Compound  Space group  Functional  Remark  Result
L12 Ni3Pt  No. 221  r2SCAN  doubtful  volume of the conventional unit cell 47.62 Å³; number of atoms in the cell 4
MnP-type cobalt monophosphide  -  PBEsol  -  cell volume V 88.39 Å³; number of formula units Z 4
orthorhombic PtCuPTe2  No. 36  HSE06  -  unit cell volume 429.1 Å³; number of atoms in the cell 20
Y3Ni2Zn  P4/mmm  PBEsol  -  unit cell volume (Z = 1) 117.4 Å³; volume per atom 19.56 Å³
monoclinic Ti2CoIrRh2  No. 13  MACE-MPA-0 (machine-learned potential)  -  unit cell volume 337.4 Å³; number of formula units Z 4; volume per atom 14.06 Å³
monoclinic K2Nd2PaSe6  No. 12  r²SCAN+rVV10  -  unit cell volume (22 atoms) 720.5 Å³
Y4Ga2O  I4/mmm  r²SCAN+D3(BJ)  -  unit cell volume 318.5 Å³; number of formula units Z 2
MoPt2-type VNi2  -  optB86b-vdW  -  volume of the unit cell (6 atoms) 67.22 Å³
tetragonal LaNiBi2  No. 129  r2SCAN  -  cell volume V 210.7 Å³; number of atoms in the cell 8
Al2TeSe  P3m1  MACE-MPA-0+D3(BJ) (machine-learned potential)  -  unit-cell volume (8 atoms) 219.7 Å³
elemental silicon-III  -  HSEsol  -  cell volume V (16 atoms) 286.0 Å³; volume per atom 17.87 Å³
orthorhombic Ga2AlAs3  No. 44  PET-OMAD-S (machine-learned potential)  -  volume of the unit cell 273.6 Å³; number of formula units Z 2; volume per atom 22.80 Å³
orthorhombic La3AlTe6  No. 36  HSE06+D3  -  unit cell volume (Z = 4) 1352 Å³; volume per atom 33.79 Å³
triclinic KCu2AsS3  No. 2  r2SCAN  -  unit cell volume (Z = 4) 575.4 Å³; volume per atom 20.55 Å³
monoclinic MnCo4Pd  No. 10  PBEsol  -  conventional cell volume 69.49 Å³; number of formula units Z 1
Ba2TeSeS2  Pm  rev-vdW-DF2  -  volume of the unit cell 188.5 Å³; number of atoms in the cell 6
tetragonal Rh2VSn  No. 139  revPBE  -  unit cell volume 125.2 Å³; number of atoms in the cell 8; volume per atom 15.65 Å³
tetragonal InB3As2Sb2  No. 115  r2SCAN  -  cell volume V 153.9 Å³; number of atoms in the cell 8
tetragonal Sc2ZrCu3  No. 123  LDA  -  volume of the conventional unit cell (6 atoms) 96.30 Å³; volume per atom 16.05 Å³
fcc palladium  -  PBEsol  -  unit cell volume (4 atoms) 58.14 Å³
monoclinic Bi4Re2O13  No. 4  r²SCAN+rVV10  -  unit cell volume 601.9 Å³; number of formula units Z 2; volume per atom 15.84 Å³
orthorhombic Mg2Cd3S5  No. 44  r²SCAN+rVV10  -  volume of the unit cell 479.2 Å³; number of formula units Z 2; volume per atom 23.96 Å³
tetragonal ScHf4N4  No. 87  r2SCAN  -  volume of the unit cell 232.1 Å³; number of atoms in the cell 18
trigonal Rh2Al2Sn  No. 164  optB86b-vdW  -  cell volume V 84.31 Å³; number of atoms in the cell 5